Ca4S3OCl4 (C2); HSE06+D3; cell volume V: 546.3 Å³; number of atoms in the cell: 24
Ag2CdIn (Pmm2); r²SCAN; cell volume V (Z = 1): 77.56 Å³
Y3AgIn2 (P-3m1); r²SCAN; cell volume V: 309.7 Å³; number of atoms in the cell: 12
KInS2 (C2/c); LAK; cell volume V (Z = 16): 1833 Å³
K5OBrCl2 (Immm); r2SCAN+rVV10; cell volume V: 536.0 Å³; number of atoms in the cell: 18
Nb3Rh (Pm-3n); r2SCAN+rVV10; cell volume V (8 atoms): 135.3 Å³
SrIn6Zn4 (P-6m2); vdW-DF-C09; cell volume V (11 atoms): 252.4 Å³; volume per atom: 22.94 Å³
NiAs-type iron mononitride (P6_3/mmc); r²SCAN; cell volume V: 34.68 Å³; number of formula units Z: 2
ordered TaO2I0.5Cl0.5 (Amm2); r²SCAN; cell volume V (16 atoms): 288.6 Å³
PrCrGe3 (P6_3/mmc); r²SCAN; cell volume V: 194.9 Å³; number of atoms in the cell: 10; volume per atom: 19.49 Å³
Ta3NbCr2 (P4/mmm); r2SCAN+rVV10; cell volume V: 93.96 Å³; number of formula units Z: 1
Zr3SnO8 (Cm); HSE; cell volume V: 349.1 Å³; number of atoms in the cell: 24; volume per atom: 14.55 Å³